DFT (PBEsol) gives ScLa5Sb6 [C2/m, No. 12] a V/N of 32.1 Å³/atom.

HSEsol gives Al6Cu3Rh [P3m1, No. 156] a V/N of 14.6 Å³/atom.

DFT (r2SCAN) gives zinc tin antimonide (ZnSnSb2) [I-42d, No. 122] (+2.4% equibiaxial strain in (001)) a V/N of 32.3 Å³/atom.

r2SCAN+rVV10 predicts that C16H10BrNO3 [P-1, No. 2] has a V/N of 10.1 Å³/atom.